Computed values

Crystal & Symmetry & Theory & Remark & Result \\
\hline
BaSrW2O8 & I-4m2 & r2SCAN meta-GGA & signs depend on the cell's orientation & piezoelectric strain coefficient (d15) 3.6 pC/N; piezoelectric strain coefficient (d31) 0.1 pC/N \\
rhombohedral ZnFeTi(PO$_{4}$)$_{3}$ & R3c & r2SCAN+U and HSE06 & signs depend on the cell's orientation & piezoelectric strain coefficient (d15) -0.3 pC/N; piezoelectric strain coefficient (d22) 0.0 pC/N; piezoelectric strain coefficient (d31) 0.3 pC/N; piezoelectric strain coefficient (d33) -1.3 pC/N \\
monoclinic BaMg$_{3}$TiN$_{4}$ & Cm & r2SCAN meta-GGA & signs depend on the cell's orientation & piezoelectric strain coefficient (d31) -0.8 pC/N; piezoelectric strain coefficient (d32) 1.7 pC/N; piezoelectric strain coefficient (d33) -1.6 pC/N; piezoelectric strain coefficient (d35) -1.1 pC/N \\
trigonal Ge$_{3}$TeSe$_{2}$ & P3m1 & r2SCAN+rVV10 and r2SCAN & signs depend on the cell's orientation & piezoelectric strain coefficient (d15) 147 pC/N; piezoelectric strain coefficient (d22) 56.0 pC/N; piezoelectric strain coefficient (d31) -14.7 pC/N; piezoelectric strain coefficient (d33) 76.2 pC/N \\
tetragonal ordered Hg$_{0.5}$Zn$_{0.5}$Se & P-4m2 & r2SCAN+rVV10 and r2SCAN & signs depend on the cell's orientation & piezoelectric strain coefficient (d15) -20.5 pC/N; piezoelectric strain coefficient (d31) -3.4 pC/N \\
monoclinic Ag$_{2}$HgGeTeS$_{3}$ & Cm & r2SCAN+rVV10 and r2SCAN & signs depend on the cell's orientation & piezoelectric strain coefficient (d11) -4.0 pC/N; piezoelectric strain coefficient (d12) 3.6 pC/N; piezoelectric strain coefficient (d13) 4.9 pC/N; piezoelectric strain coefficient (d15) 18.6 pC/N; piezoelectric strain coefficient (d24) -25.6 pC/N; piezoelectric strain coefficient (d26) 3.4 pC/N \\
monoclinic Co$_{3}$Fe(PO$_{4}$)$_{4}$ & Pm & r2SCAN+U and HSE06 & signs depend on the cell's orientation & piezoelectric strain coefficient (d31) -2.4 pC/N; piezoelectric strain coefficient (d32) 0.6 pC/N; piezoelectric strain coefficient (d33) 3.1 pC/N; piezoelectric strain coefficient (d35) 2.8 pC/N \\
cubic YOF & F-43m & r2SCAN meta-GGA & signs depend on the cell's orientation & piezoelectric strain coefficient (d14) -14.7 pC/N \\
monoclinic Mg$_{2}$CdSe$_{3}$ & Cc & r2SCAN+rVV10 and r2SCAN & signs depend on the cell's orientation & piezoelectric strain coefficient (d11) 4.1 pC/N; piezoelectric strain coefficient (d12) -4.0 pC/N; piezoelectric strain coefficient (d13) -0.1 pC/N; piezoelectric strain coefficient (d15) 5.8 pC/N; piezoelectric strain coefficient (d24) 6.4 pC/N; piezoelectric strain coefficient (d26) -7.8 pC/N \\
Mg2ZnSeS2 & Cmc21 & r2SCAN meta-GGA & signs depend on the cell's orientation & piezoelectric strain coefficient (d15) -9.0 pC/N; piezoelectric strain coefficient (d24) -7.7 pC/N; piezoelectric strain coefficient (d31) -3.0 pC/N; piezoelectric strain coefficient (d32) -3.1 pC/N; piezoelectric strain coefficient (d33) 6.1 pC/N \\
monoclinic Ca$_{2}$TiO(PO$_{4}$)$_{2}$ & Cc & r2SCAN meta-GGA & signs depend on the cell's orientation & piezoelectric strain coefficient (d11) -0.9 pC/N; piezoelectric strain coefficient (d12) 2.0 pC/N; piezoelectric strain coefficient (d13) -6.0 pC/N; piezoelectric strain coefficient (d15) -5.3 pC/N; piezoelectric strain coefficient (d24) -1.5 pC/N; piezoelectric strain coefficient (d26) 3.5 pC/N \\
rhombohedral Sc$_{2}$CrVO$_{6}$ & R3 & PBEsol+U & signs depend on the cell's orientation & piezoelectric strain coefficient (d11) -1.7 pC/N; piezoelectric strain coefficient (d14) -4.7 pC/N; piezoelectric strain coefficient (d15) -15.2 pC/N; piezoelectric strain coefficient (d22) -3.4 pC/N; piezoelectric strain coefficient (d31) -1.4 pC/N; piezoelectric strain coefficient (d33) 5.5 pC/N \\
rhombohedral Ba$_{4}$Ta$_{2}$WO$_{12}$ & R3m & r2SCAN meta-GGA & signs depend on the cell's orientation & piezoelectric strain coefficient (d15) -6.8 pC/N; piezoelectric strain coefficient (d22) -1.6 pC/N; piezoelectric strain coefficient (d31) -0.5 pC/N; piezoelectric strain coefficient (d33) -0.5 pC/N \\
orthorhombic HgCd$_{2}$Te$_{2}$Se & Cmc2$_{1}$ & r2SCAN+rVV10 and r2SCAN & signs depend on the cell's orientation & piezoelectric strain coefficient (d15) -8.7 pC/N; piezoelectric strain coefficient (d24) -6.8 pC/N; piezoelectric strain coefficient (d31) -5.0 pC/N; piezoelectric strain coefficient (d32) -2.6 pC/N; piezoelectric strain coefficient (d33) 5.6 pC/N \\